Computed values

r2SCAN+rVV10 run on Li₂MnSe₂ (Ibam, no. 72) finished: volume of the unit cell = 428.0 Å³, number of formula units Z = 4, volume per atom = 21.40 Å³
r2SCAN run on MoPd₉Au₂ (I4/mmm, no. 139) finished: conventional cell volume (Z = 4) = 738.2 Å³, volume per atom = 15.38 Å³
PBEsol run on CaMnBi₂ (P4/nmm, no. 129) finished: conventional cell volume (Z = 2) = 208.3 Å³, volume per atom = 26.04 Å³
r2SCAN run on RaBa₃Al₈O₁₆ (P-31m, no. 162) finished: cell volume V (28 atoms) = 411.3 Å³
PET-MAD-S 1.6 (machine-learned potential) run on PbMgSe₂ (C2/m, no. 12) finished: unit cell volume (16 atoms) = 400.7 Å³
HSE12 run on W₂Mn₄GeSi (P4/mmm, no. 123) finished: cell volume = 96.78 Å³, number of atoms in the cell = 8, volume per atom = 12.10 Å³
BEEF-vdW run on C18H12N2S2 (P-1) finished: volume of the conventional unit cell = 400.8 Å³, number of atoms in the cell = 34, volume per atom = 11.79 Å³
r2SCAN+rVV10 run on Tl₂AgSbSe₄ (R3m, no. 160) finished: cell volume (hexagonal axes, Z = 3) = 607.2 Å³
PET-OMAD-S (machine-learned potential) run on antifluorite Na2Se (Fm-3m) finished: unit cell volume = 312.0 Å³, number of formula units Z = 4
PBE run on ordered Hf₀.₂₅Ti₀.₇₅N (C2/m, no. 12) finished: conventional cell volume (16 atoms) = 162.5 Å³, volume per atom = 10.15 Å³
PET-OMAD-S (machine-learned potential) run on HfCo₆Ge₆ (P6/mmm, no. 191) finished: unit-cell volume = 164.9 Å³, number of formula units Z = 1
r2SCAN run on Cd₂Si₂PSbAs₂ (C2, no. 5) finished: cell volume = 394.8 Å³, number of formula units Z = 2